When CaDy2O4 [Fd-3m] is calculated with r2SCAN+rVV10, the density is 6.50 g/cm³ and the energy above competing phases is 71 meV/atom.
We ran r2SCAN+rVV10 on tetragonal Ag<sub>2</sub>Sb<sub>3</sub>Se<sub>2</sub>Te<sub>3</sub> [I4/mmm] and found that its resistivity times mean free path along worst axis is 275 ×10⁻¹⁶ Ω m².
We ran r2SCAN+rVV10 with HSE06 band edges on an aluminum-on-gallium antisite in tetragonal gallium aluminum antimonide (Ga<sub>2</sub>AlSb<sub>3</sub>) [I-4m2] (in the growth environment that most promotes this defect) and found that its formation energy with Fermi level at valence band top (charge 0) is 0.03 eV.
We ran r2SCAN+U on Li4Zn(AsO4)2 [P21/c] and found that its energy of formation is -2.01 eV/atom.
When Ca4Sc6O13 [I-43m] is calculated with r2SCAN meta-GGA, the lowest optical phonon at the zone centre (negative if imaginary) is 52.44 cm⁻¹.
When trigonal rubidium cadmium iridium bromide (RbCdIrBr<sub>6</sub>) [P312] is calculated with r2SCAN meta-GGA, the highest zone-centre vibration of the computed cell is 218.0 cm⁻¹.
When rhombohedral thallium scandium selenide (TlScSe<sub>2</sub>) [R-3m] (temperature: 900, carriers: electrons, doping: 19) is calculated with r2SCAN meta-GGA, the mobility of electrons at 900 K by AMSET along the second-best axis is 2 cm²/(V s), the share of polar phonons in the pure crystal's scattering of electrons at 900 K is 94 %, the rate at which polar phonons scatter electrons in the pure crystal at 900 K is 597.0 per ps, the mobility with 10¹⁹ electrons per cm³ at 900 K by AMSET is 2 cm²/(V s), the conductivity with 10¹⁹ electrons per cm³ at 900 K by AMSET is 3 S/cm and the peak power factor with electrons at 900 K by AMSET along the best axis is 17.0 μW/(cm K²).
When brannerite-type CuO<sub>6</sub>V<sub>2</sub>(010) [C2/m] (top layer CuO6V2, then CuO6V2) is calculated with r2SCAN meta-GGA, the moment within spheres of topmost atoms (Cu) is 0.64 μB.
When hexagonal Fe-Ni compound Fe<sub>2</sub>Ni<sub>7</sub> [P-62m] (+2.4% (10-10) biaxial strain, out-of-plane dimension fixed) is calculated with r2SCAN meta-GGA, the density of states within about 0.2 eV of the Fermi level is 0.864 states/eV per atom, the spin polarisation near the Fermi level is -66.68 %, the largest spin moment on one atom is 3.037 μB, the energy relative to the unstrained cell is 16.61 meV/atom and the mean in-plane stress, positive in tension is 9.925 GPa.
We ran r2SCAN+rVV10 on cubic barium iridium arsenide (BaIr<sub>4</sub>As<sub>12</sub>) [Im-3] and found that its shear modulus is 63 GPa and its Young's modulus is 163 GPa.
When RbZn2(BO3)Br2 [R32] is calculated with r2SCAN shifted to the HSE06 gap, the refractive index at long wavelengths is 1.60, the electronic permittivity is 2.57, the refractive index at 589 nm is 1.62, the birefringence at long wavelengths is 0.045, the birefringence at 589 nm is 0.050 and the Abbe number is 43.
We ran r2SCAN meta-GGA on cubic Ca<sub>8</sub>N<sub>4</sub>S [F-43m] and found that its largest shear thickness coupling k2 is 5.6 %, its largest clamped film e31f is 0.49 C/m² and its largest harvesting figure is 1.7 GPa.